Compound  Space group  System  Method  Remark  Result
HgGaF5  C2/c  -  HSE06  -  calculated VBM–CBM gap 4.4 eV
Cu8NiIn7Te16  No. 81  -  r²SCAN  -  largest atom-resolved magnetic moment 1.08 μ_B; magnetisation μ_0M 0.00 T; absolute spin polarisation at the Fermi level 0.00 %; energetic preference for ferromagnetism over the lowest-lying alternative ordering -31 meV per magnetic atom
BaAg2AlF8  No. 2  -  r²SCAN  -  hole effective mass m_h* at 8° from the b* axis 4.9 mₑ; hole effective mass m_h* at 4° to the [10−1] axis 10 mₑ; hole effective mass m_h* at 21° to the [101] axis 13 mₑ
Fe3Co  No. 71  (101) slab, top layer half a layer of Fe, then Fe and Co  r²SCAN  -  on-site magnetic moment μ of the outermost Fe atoms 3.10 μ_B; on-site magnetic moment μ of the outermost Co atoms 1.98 μ_B
InGa3N2As2  P3m1  neutral As vacancy (next to 1 Ga and 3 In), 32-atom cell  PBEsol  doubtful  total magnetic moment per cell 0.333 μ_B; highest spin moment of any atom 0.063 μ_B
Ba2AuO2Cl  No. 166  +2% biaxial strain in the (11-20) plane  N12  -  average high-frequency dielectric constant 3.455; polarization-averaged long-wavelength refractive index 1.859
film of hexagonal sodium antimonide (0001) on trigonal lanthanum oxysulfide (0001)  -  -  r²SCAN+rVV10  -  interfacial work of separation 0.44 J/m²; shortest interfacial contact distance 2.24 Å; interface dipole barrier -0.18 eV
Li2PtAl3O6  P63/mmc  -  r²SCAN, for the best-conducting or the mean polarisation  above a zero of ε1 at 1.86 eV that is too damped to count  energy of the first plasmon for the polarisation of highest conductivity or averaged over polarisations 4.07 eV
Ca2ScWO6  C2/m  -  r²SCAN+U  -  E_hull 34 meV atom⁻¹; ρ_calc 5.50 g/cm³
Rb2Se5  No. 19  -  r²SCAN+rVV10  -  E_hull 0.0 meV atom⁻¹; atomization energy per atom 2.88 eV/atom; ρ_calc 4.29 g/cm³
MnCu3Zn4  No. 51  -  r²SCAN  -  Mn-site V_zz -1.97 ×10²¹ V/m²; EFG asymmetry parameter η at the Mn site 0.75; modulus of the manganese nuclear quadrupole coupling e²Qq/h 15.7 MHz; highest Mn NQR frequency 4.34 MHz
ordered In0.5Al0.5P0.5As0.5  No. 160  +1% biaxial strain in the (0001) plane  r²SCAN  -  volume 25 Å^3/atom